Calculated properties

## GaNb2N in #194
r2SCAN results
imaginary part of the dielectric constant due to interband transitions at 3 eV: 17
imaginary part of the dielectric constant due to interband transitions at 5 eV: 10

## Ni9Mg5P7 in #174
r2SCAN results
imaginary part of the dielectric constant due to interband transitions at 0.5 eV: 48
imaginary part of the dielectric constant due to interband transitions at 0.75 eV: 39
imaginary part of the dielectric constant due to interband transitions at 1 eV: 38
imaginary part of the dielectric constant due to interband transitions at 1.25 eV: 29
imaginary part of the dielectric constant due to interband transitions at 1.5 eV: 24
imaginary part of the dielectric constant due to interband transitions at 2 eV: 12